First-principles data

formula	space group	system	method	result
Cu2InAlSeS3	No. 1	-	AMSET without the carriers' screening of phonons (r2SCAN's bands fitted to HSE06's, with spin-orbit coupling)	AMSET-calculated hole mobility μ_h at 600 K 11 cm² V⁻¹ s⁻¹; AMSET power factor S²σ at optimal hole doping at 600 K 19.4 μW/(cm K²); thermoelectric power from AMSET for 10¹⁹ holes/cm³ at 600 K 499 uV/K; peak p-type ZT at 600 K with an assumed lattice thermal conductivity 0.71; second-best-axis μ_p at 600 K computed with AMSET 9 cm² V⁻¹ s⁻¹; hole POP scattering rate at 600 K (undoped crystal) 130.1 per ps
berndtite (tin disulfide)	No. 164	-	AMSET without the carriers' screening of phonons (r2SCAN's bands fitted to HSE06's, with spin-orbit coupling)	AMSET-calculated hole mobility μ_h at 600 K 6 cm² V⁻¹ s⁻¹; thermoelectric power from AMSET for 10¹⁹ holes/cm³ at 600 K 485 uV/K; second-best-axis μ_p at 600 K computed with AMSET 2 cm² V⁻¹ s⁻¹; hole POP scattering rate at 600 K (undoped crystal) 255.2 per ps; ratio of POP to total scattering rate for holes in the pristine crystal at T = 600 K 83 %; AMSET p-type PF_best/PF_worst at 600 K and the optimal doping for the best axis 2.0
tetragonal chalcocite (copper(I) sulfide)	-	temperature: 600, carriers: holes, doping: 19	AMSET, without screening, in r2SCAN with spin-orbit coupling	AMSET-calculated hole mobility μ_h at 600 K 8 cm² V⁻¹ s⁻¹; thermoelectric power from AMSET for 10¹⁹ holes/cm³ at 600 K 573 uV/K; AMSET power factor S²σ at optimal hole doping at 600 K 29.4 μW/(cm K²)
MgZnSi2P4	No. 82	-	AMSET without the carriers' screening of phonons (r2SCAN's bands fitted to HSE06's, with spin-orbit coupling)	AMSET-calculated hole mobility μ_h at 600 K 44 cm² V⁻¹ s⁻¹; AMSET power factor S²σ at optimal hole doping at 600 K 26.1 μW/(cm K²); thermoelectric power from AMSET for 10¹⁹ holes/cm³ at 600 K 419 uV/K; peak p-type ZT at 600 K with an assumed lattice thermal conductivity 0.82; second-best-axis μ_p at 600 K computed with AMSET 41 cm² V⁻¹ s⁻¹; hole POP scattering rate at 600 K (undoped crystal) 54.0 per ps
Zn2Ge2AsP3	C2	-	AMSET without the carriers' screening of phonons (r2SCAN's bands fitted to HSE06's, with spin-orbit coupling)	AMSET-calculated hole mobility μ_h at 600 K 139 cm² V⁻¹ s⁻¹; thermoelectric power from AMSET for 10¹⁹ holes/cm³ at 600 K 395 uV/K; second-best-axis μ_p at 600 K computed with AMSET 133 cm² V⁻¹ s⁻¹; hole POP scattering rate at 600 K (undoped crystal) 24.9 per ps; ratio of POP to total scattering rate for holes in the pristine crystal at T = 600 K 87 %; p-type conductivity at p = 10¹⁹ cm⁻³ and 600 K (AMSET) 127 S/cm